DFT results

Crystal	Space group	Method	Remark	Result
MgS2	Pnnm, no. 58	LDA	-	volume of the conventional unit cell 111.2 Å³; number of formula units Z 2; volume per atom 18.54 Å³
rock salt zirconium carbide	-	PBEsol	-	volume of the conventional unit cell 101.7 Å³; number of atoms in the cell 8
phosphorus triiodide (PI3)	R-3, no. 148	MACE-MPA-0+D3(BJ) (machine-learned potential)	doubtful: it relaxed to a cell whose proportions differ from the given one's by over 8%	volume of the conventional unit cell (hexagonal axes, 24 atoms) 794.8 Å³
Er2PdGa3	Cm, no. 8	PBEsol	-	volume of the conventional unit cell (Z = 2) 226.7 Å³